Computed values

Task: estimate the HSE06 with PBEsol spin-orbit and vibrational shifts result for Cu2O, doped with 10^16 cm⁻³ Na, grown at 640 °C with anion share 0.8.
Answer: acceptor level EA 0.145 eV

Q: What does VASP (PBEsol) give for 4H-SiC grown at T = 1600 °C with anion share 1 and doped with Zn to 10^16.1 cm^-3?
A: The acceptor level EA is 0.367 eV and the dopant chemical potential relative to saturation is 0.360 eV.

Task: estimate the DFT code (r2SCAN) result for CuGaSe2 grown in a hydrogen ambient (10^−2 bar, 950 °C, anion share 1, Cu share 1) with Zn at a doping level of 10^18.5 cm⁻³ and given a post-growth anneal at 400 °C.
Answer: acceptor level EA 0.0408 eV

Task: estimate the VASP (PBEsol) result for magnesium-doped GaN with a dopant concentration of 10^17 cm⁻³, annealed at 800 °C after growth at 1250 °C, an anion share of 0.9 and a hydrogen partial pressure of 10^−2 bar (remark: hydrogen from H2 or its compound with the anion, whichever gives it the lower chemical potential).
Answer: acceptor level EA 0.218 eV